First-principles data

HSE run on LaRuIrB2 (I-4m2), on the lattice of LaRuCoB2 finished: electronic DOS in a window of about ±0.2 eV centered on the Fermi energy = 0.188 states/eV per atom
DFT-LDA run on (10-10)-oriented rhombohedral AlCu2Ba surface (R-3m), 6.2 Å slab (remark: doubtful: it includes the strain energy of another functional's geometry) finished: surface formation energy = 1.36 J/m²
r²SCAN+rVV10 run on C15H14N4O5 (P-1) finished: effective electron mass at 7° to the b* axis = 3.3 m0, electron effective mass along an axis tilted 11 degrees from [101] = 16 m0, electron effective mass along an axis tilted 5 degrees from [10−1] = 23 m0
r²SCAN run on 2H-cuprous aluminate finished: E_f = -2.29 eV per atom
r²SCAN run on tetragonal ScY4La4 (I4/mmm) finished: scandium 3d occupation number per atom = 1.6, band center ε_3d − E_F of occupied Sc states = -0.80 eV
r²SCAN run on tetragonal PtFeV2 (P4/mmm) finished: partial DOS of V 3d states at E_F per eV and V atom = 0.95, partial DOS of Fe 3d states at E_F per eV and Fe atom = 0.47, partial DOS of Pt 5d states at E_F per eV and Pt atom = 0.20
r²SCAN run on tetragonal Au4AgMg3 (P4/mmm) finished: calculated band gap = 0.00 eV
r²SCAN run on monoclinic TlKGe2H6 (Pm) (remark: doubtful) finished: average electron effective mass = 0.42 m0
r²SCAN run on orthorhombic AlPd8Sb2 (Immm) finished: ⟨q_Bader⟩(Pd) = -0.38 e, ⟨q_Bader⟩(Al) = 1.79 e, ⟨q_Bader⟩(Sb) = 0.62 e
r²SCAN+SOC run on BaSn2O3 (C2/c), holes finished: S at carrier concentration 1e+18 cm⁻³ and T = 600 K = 628 μV K⁻¹, S at carrier concentration 1e+19 cm⁻³ and T = 600 K = 430 μV K⁻¹, S at carrier concentration 1e+20 cm⁻³ and T = 600 K = 234 μV K⁻¹, S at carrier concentration 1e+21 cm⁻³ and T = 600 K = 72 μV K⁻¹
PBEsol+DMFT run on rhombohedral Ag2Co3Mo2 (R3m) finished: max. long-lived d moment (PM state) = 1.634 μB, maximum equal-time d-shell moment = 1.879 μB
r²SCAN run on tetragonal HgCeLaO2 (I4mm) finished: volume-normalized absorption cross section of a small nanosphere in water (400–700 nm) = 29 μm²/μm³, volume-normalized absorption cross section of a small nanosphere in water (700–1350 nm) = 16 μm²/μm³
r²SCAN+rVV10 run on monoclinic BaSb3 (C2/m) finished: Ba-projected mean phonon frequency = 80 cm-1, Sb-projected mean phonon frequency = 102 cm-1
r²SCAN run on La5PdAu2 (Pbam) finished: reflectivity for light of wavelength 450 nm = 52 %, reflectivity for light of wavelength 550 nm = 64 %, reflectivity for light of wavelength 633 nm = 66 %, reflectivity for light of wavelength 650 nm = 66 %
GGA-PBEsol run on tetragonal HfSn2O4 (P4_2/mbc) finished: E_f = -2.22 eV per atom
r²SCAN+rVV10 run on orthorhombic IrLaCa2 (Amm2) finished: average volume per atom = 32.9 Å³ per atom